Calculated properties

When Na_Y in cubic Y2O3 (Wyckoff site 8a, x = 0, y = 0, z = 0) is calculated with r2SCAN with HSE06 band edges (remark: further charges may be stable), the number of singly occupied orbitals in the 0 charge state is 0.00, the number of singly occupied orbitals in the -1 charge state is 1 and the number of singly occupied orbitals in the -2 charge state is 0.00.